crystal, space group, method, result
layered lithium cobaltate, R-3m, r²SCAN, conventional cell volume (hexagonal axes) 95.28 Å³; number of formula units Z 3; volume per atom 7.940 Å³
Sr2N (distrontium nitride), R-3m, PBE, "conventional cell volume (hexagonal axes, Z = 3) 268.4 Å³"
Ag5Pd3, P2/m, HSE03, conventional cell volume (8 atoms) 132.5 Å³; volume per atom 16.56 Å³
Pb2CuFeO3S, P4/nmm, PBEsol, conventional cell volume 235.0 Å³; number of atoms in the cell 16
Sr2AgGe2, C2/m, PBEsol, conventional cell volume 504.9 Å³; number of formula units Z 4
Li2CuAs, P63/mmc, rev-vdW-DF2, conventional cell volume (Z = 2) 119.0 Å³
Cs3Cu3As2, R-3m, PBEsol+D3, "conventional cell volume (hexagonal axes, 24 atoms) 677.2 Å³"
SiSe, Cmc21, r²SCAN+D4, conventional cell volume (Z = 4) 196.9 Å³
La2RhAgIn, P21/m, r²SCAN, conventional cell volume (10 atoms) 261.6 Å³
Cu3Au-type TiZn3, -, PET-OMAD-S (machine-learned potential), conventional cell volume (4 atoms) 57.24 Å³
BeMg6Te7, R3, PET-OMAD-S (machine-learned potential), conventional cell volume (hexagonal axes) 1320 Å³; number of formula units Z 3; volume per atom 31.44 Å³
ordered Hf1.5Ti1.5MoGa2, C2/m, BEEF-vdW, conventional cell volume 413.5 Å³; number of atoms in the cell 24
Li2C6H4O8S2·2H2O, P-1, r²SCAN+rVV10, conventional cell volume 268.5 Å³; number of formula units Z 1
Ti3IrSi4, Pm, MACE-MPA-0 (machine-learned potential), conventional cell volume 114.2 Å³; number of atoms in the cell 8; volume per atom 14.28 Å³
ilmenite-type zinc metatitanate, R-3, MACE-MPA-0 (machine-learned potential), "conventional cell volume (hexagonal axes, 30 atoms) 321.9 Å³"
CrF6 (chromium(VI) fluoride), R-3, r²SCAN+rVV10, "conventional cell volume (hexagonal axes, Z = 3) 252.6 Å³"